DFT results

Crystal & Symmetry & Method & Remark & Total spin moment [μB/formula unit] \\
\hline
Pt$_{3}$Pd$_{3}$FeMn & No. 10 & LDA & another spin order may be lower & 8.43 \\
Ag$_{2}$CoRu & No. 225 & GGA-PBE & another spin order may be lower & 3.39 \\
ErScZr2Ru4 & P4mm & r²SCAN & 4f moments left out & 0.00 \\
Sr$_{3}$TeO$_{6}$ & No. 14 & r²SCAN & - & 0.00 \\
PbSe2 & I4/mcm & r²SCAN+rVV10 & - & 0.00 \\
L12-ordered PtFe$_{3}$ & - & GGA-PBEsol & - & 7.90 \\
TiN & No. 187 & r²SCAN & doubtful; another spin order may be lower & 0.75 \\
CdGeSeBr$_{2}$ & No. 63 & r²SCAN+rVV10 & - & 0.00 \\
AuKPo & No. 109 & r²SCAN+rVV10 & - & 0.00 \\
lanarkite-type MoPb$_{2}$O$_{5}$ & - & r²SCAN & - & 0.00 \\
Ba4TiAs4 & P-43n & r²SCAN & - & 0.00 \\
PuGe3 & Pm-3m & r²SCAN & not the ground state & 0.00 \\
FePd$_{3}$Mn$_{4}$ & No. 123 & LDA & another spin order may be lower & 18.76 \\
strontium hexaferrite (Fe$_{12}$SrO$_{19}$) & - & r²SCAN+rVV10 & - & 20.00 \\
Co$_{3}$IrTa$_{2}$ & No. 166 & r²SCAN & another spin order may be lower & 4.65 \\
In$_{2}$Cu$_{2}$Se$_{3}$S & No. 5 & r²SCAN & - & 0.00 \\
In$_{3}$FeZr$_{2}$ & No. 194 & r²SCAN & not the ground state & 4.22 \\
Sc4SbS3 & P63/mmc & r²SCAN & - & 0.00 \\
Al$_{3}$Mo$_{4}$Ti & No. 229 & r²SCAN & - & 0.00 \\
Fe$_{2}$SrSe$_{4}$ & No. 40 & r²SCAN+rVV10 & - & 0.00 \\
InCdMoF$_{6}$ & No. 149 & r²SCAN & another spin order may be lower & 3.00 \\
InGeI$_{3}$ & No. 62 & r²SCAN+rVV10 & - & 0.00 \\
V3IrNi3Si5 & R3m & r²SCAN & another spin order may be lower & 2.11 \\
IrBa$_{2}$O$_{5}$ & No. 62 & r²SCAN & - & 0.00 \\